First-principles data

At the r2SCAN meta-GGA level, Zr2Pt2Cu2InAl (space group P-4m2) shows a 5s-projected electron count per In site in the occupied bands of 1.2, a centroid of the occupied In 5s PDOS (E_F = 0) of -6.63 eV, a 5p-projected electron count per In site in the occupied bands of 2.6, a centroid of the occupied In 5p PDOS (E_F = 0) of -3.31 eV, a 3p-projected electron count per Al site in the occupied bands of 2.6 and a centroid of the occupied Al 3p PDOS (E_F = 0) of -3.44 eV.
At the r2SCAN meta-GGA level, orthorhombic CaY2Pt (space group Cmcm, orthorhombic) shows a 4d-projected electron count per Y site in the occupied bands of 2.1, a centroid of the occupied Y 4d PDOS (E_F = 0) of -1.64 eV, a 5d-projected electron count per Pt site in the occupied bands of 9.1 and a centroid of the occupied Pt 5d PDOS (E_F = 0) of -3.61 eV.
According to r2SCAN meta-GGA, rhombohedral Ba7Ge(BO3)6 (space group R-3, rhombohedral) has a 2p-projected electron count per B site in the occupied bands of 1.1, an occupied B 2p band centre relative to the VBM of -3.88 eV, a 2p-projected electron count per O site in the occupied bands of 5.1 and an occupied O 2p band centre relative to the VBM of -2.30 eV.
At the r2SCAN meta-GGA level, HfCo4B (space group P6/mmm) shows a 5d-projected electron count per Hf site in the occupied bands of 3.0, a centroid of the occupied Hf 5d PDOS (E_F = 0) of -2.97 eV, a 3d-projected electron count per Co site in the occupied bands of 7.8, a centroid of the occupied Co 3d PDOS (E_F = 0) of -2.64 eV, a 2p-projected electron count per B site in the occupied bands of 2.7 and a centroid of the occupied B 2p PDOS (E_F = 0) of -4.66 eV.
At the r2SCAN meta-GGA level, rhombohedral LaSc2Fe9 (space group R-3m, rhombohedral) shows a 3d-projected electron count per Fe site in the occupied bands of 6.8 and a centroid of the occupied Fe 3d PDOS (E_F = 0) of -2.21 eV.
According to r2SCAN+rVV10, triclinic C17H13BrO2Se (space group P-1, triclinic) has a 4p-projected electron count per Se site in the occupied bands of 2.8, an occupied Se 4p band centre relative to the VBM of -4.31 eV, a 4p-projected electron count per Br site in the occupied bands of 5.0 and an occupied Br 4p band centre relative to the VBM of -2.89 eV.
At the r2SCAN meta-GGA level, orthorhombic BaCl2·H2O (space group Pnma, orthorhombic) shows a 5p-projected electron count per Ba site in the occupied bands of 6.0, an occupied Ba 5p band centre relative to the VBM of -10.22 eV, a 2p-projected electron count per O site in the occupied bands of 5.1, an occupied O 2p band centre relative to the VBM of -4.07 eV, a 1s-projected electron count per H site in the occupied bands of 0.4 and an occupied H 1s band centre relative to the VBM of -6.75 eV.
According to r2SCAN meta-GGA, TiNb2Al2 (space group P4/mbm) has a 3d-projected electron count per Ti site in the occupied bands of 2.7, a centroid of the occupied Ti 3d PDOS (E_F = 0) of -0.99 eV, a 4d-projected electron count per Nb site in the occupied bands of 4.5, a centroid of the occupied Nb 4d PDOS (E_F = 0) of -1.54 eV, a 3p-projected electron count per Al site in the occupied bands of 2.2 and a centroid of the occupied Al 3p PDOS (E_F = 0) of -2.31 eV.
At the r2SCAN meta-GGA level, orthorhombic Sc6Rh2Zn (space group Immm, orthorhombic) shows a 3d-projected electron count per Sc site in the occupied bands of 1.8, a centroid of the occupied Sc 3d PDOS (E_F = 0) of -1.53 eV, a 4d-projected electron count per Rh site in the occupied bands of 8.5, a centroid of the occupied Rh 4d PDOS (E_F = 0) of -3.00 eV, a 3d-projected electron count per Zn site in the occupied bands of 9.9 and a centroid of the occupied Zn 3d PDOS (E_F = 0) of -6.96 eV.
At the r2SCAN meta-GGA level, tetragonal Zr4InSi (space group P4/mcc, tetragonal) shows a 3p-projected electron count per Si site in the occupied bands of 3.0 and a centroid of the occupied Si 3p PDOS (E_F = 0) of -2.78 eV.
According to r2SCAN meta-GGA, Ga3AlN4 (space group Cm) has a 4s-projected electron count per Ga site in the occupied bands of 0.7, an occupied Ga 4s band centre relative to the VBM of -7.17 eV, a 4p-projected electron count per Ga site in the occupied bands of 1.0, an occupied Ga 4p band centre relative to the VBM of -3.25 eV, a 3p-projected electron count per Al site in the occupied bands of 0.8 and an occupied Al 3p band centre relative to the VBM of -3.29 eV.
According to r2SCAN meta-GGA, orthorhombic Gd2Co3Si5 (space group Ibam, orthorhombic) has a 3p-projected electron count per Si site in the occupied bands of 2.8 and a centroid of the occupied Si 3p PDOS (E_F = 0) of -3.80 eV.